Q: What does HSE give for the nitrogen–oxygen complex (N_i–O_N) in GaN (remark: the host may rearrange around O_N–N_i(+1))?
A: The net spin moment (charge +1) is 1 μB.

Task: estimate the HSE result for the lanthanum–calcium complex (LaHf–CaHf) in monoclinic HfO2 (remark: the host may rearrange around Ca_Hf–La_Hf(0)).
Answer: net spin moment (charge 0) 1 μB